Calculated properties

## MgScSn6 intermetallic [P4/mmm, #123]
DFT-r2SCAN results
volume of the conventional unit cell (Z = 1): 198.1 Å³

## LaNiO3 (lanthanum nickel oxide) [Imma, #74]
DFT-PBEsol results
volume of the conventional unit cell: 218.7 Å³
number of formula units Z: 4

## PtGaSn [F-43m]
r2SCAN+rVV10 results
volume of the conventional unit cell (12 atoms): 237.7 Å³

## Sr3CaGe2 (strontium calcium germanide) [Ibam, #72]
DFT-r2SCAN results
volume of the conventional unit cell: 820.6 Å³
number of formula units Z: 4
volume per atom: 34.19 Å³

## C38H40Cl6N6O2S2 [P-1, #2]
rVV10 results
volume of the conventional unit cell (94 atoms): 994.7 Å³

## ordered In0.25Ga0.5Al0.25Sb [P1, #1]
PET-OMat-S (machine-learned potential) results
volume of the conventional unit cell: 252.9 Å³
number of atoms in the cell: 8
volume per atom: 31.62 Å³

## LiHg2AsI2 [I-42d]
r2SCAN+rVV10 results
volume of the conventional unit cell (Z = 4): 772.1 Å³

## K3Bi2I6Br3 [P-3m1, #164]
r2SCAN+rVV10 results
volume of the conventional unit cell (Z = 1): 604.4 Å³

## Nb3C2 (niobium carbide) [P4/mbm, #127]
DFT-r2SCAN results
volume of the conventional unit cell (10 atoms): 121.3 Å³

## Ba3P2O2Se6 [P-3m1, #164]
r2SCAN+rVV10 results
volume of the conventional unit cell (Z = 1): 356.3 Å³

## Ni2Mn intermetallic [P-3m1, #164]
TM results
remark: not the ground state; doubtful
volume of the conventional unit cell: 33.72 Å³
number of formula units Z: 1

## ordered Cd0.6Zn0.4Se0.2S0.6Te0.2 [Cm, #8]
DFT-PBEsol results
volume of the conventional unit cell (20 atoms): 490.2 Å³

## Mg5HgO6 (magnesium mercury oxide) [C2/m, #12]
rev-vdW-DF2 results
volume of the conventional unit cell: 249.2 Å³
number of formula units Z: 2
volume per atom: 10.38 Å³

## KScSe2 (potassium scandium selenide) [C2/c, #15]
DFT-HSE06 results
volume of the conventional unit cell (64 atoms): 2070 Å³
volume per atom: 32.35 Å³

## lanthanum niobate (LaNbO4) [I41/amd, #141]
WC results
volume of the conventional unit cell (24 atoms): 393.3 Å³

## TiAl2 intermetallic [Fm-3m, #225]
DFT-r2SCAN results
volume of the conventional unit cell: 238.0 Å³
number of formula units Z: 4